Calculated properties

Ag₆GeF₁₂ in R-3 by r2SCAN => mean atomic volume 14.7 Å^3/atom
Sn₃Ge₂C in I-4m2, +1% [001] uniaxial strain by PET-OMAD-S (machine-learned potential) => mean atomic volume 23.8 Å^3/atom
AgPuO₃ in Pnma by r2SCAN => mean atomic volume 14.0 Å^3/atom
HgCd₃Te₄ in P-4m2 by r2SCAN+rVV10 => mean atomic volume 34.6 Å^3/atom